Simulation summary

With B3LYP, we obtain for In2AlGaP2Sb2 (Pm) a calculated smallest direct gap of 0.835 eV.
Calculations on Bi3Se4 (R-3m, #166) with r2SCAN+rVV10 yield a mean linear thermal expansion (100 K) of 16.8 ppm/K, a mean linear thermal expansion (200 K) of 18.5 ppm/K and a mean linear thermal expansion (300 K) of 18.8 ppm/K.